compound; symmetry; theory; result
Sc3Co2ZnIn3; P-6; r2SCAN; "slope of ln(magnetic moment) vs. ln(volume) 1.98; bulk modulus 91.0 GPa"
Zr3InN; Cmcm; r2SCAN, harmonic; "min. optical phonon freq. at Γ (DFT-r2SCAN, neg. if imag.) 94 cm-1; r2SCAN wavenumber of the highest optical mode at Γ excluding the non-analytical term 517 cm-1; lowest cell-doubling phonon frequency (r2SCAN, negative if imaginary) 60 cm-1; largest imaginary phonon frequency (r2SCAN, given as negative, 0 if none) 0 cm-1; highest frequency in the r²SCAN phonon dispersion 517 cm-1; average phonon frequency (r2SCAN) 221 cm-1"